Computed values

formula & space group & functional & formation energy [eV per atom] \\
\hline
W$_{4}$B & Imm2 & r²SCAN & -0.12 \\
CaLaCu$_{2}$As$_{2}$ & P-3m1 & optB88-vdW & -0.92 \\
Cs2Pu3O8(TeO3)2 & P-1 & r2SCAN+U & -2.24 \\
Ta$_{6}$Co$_{6}$Si & R-3m & PBEsol & -0.43 \\
LiInVCl$_{6}$ & P-31c & r2SCAN+U & -1.60 \\
Fe$_{6}$ZnInN$_{2}$ & R-3m & r²SCAN & -0.01 \\
Tl5Rh2Cl12 & C2/m & r2SCAN+rVV10 & -1.02 \\
Mg$_{3}$WP$_{4}$ & P-1 & r2SCAN+rVV10 & -0.54 \\